Simulation summary

Within r2SCAN, Sc₅ZrN₄ (space group C2/m) is found to have a net moment of 0.00 μB/formula unit.
NiPt₅Fe₂ (space group I4/mmm) was studied in BLYP (remark: another spin order may be lower), where its net magnetic moment equals 8.75 μB/formula unit.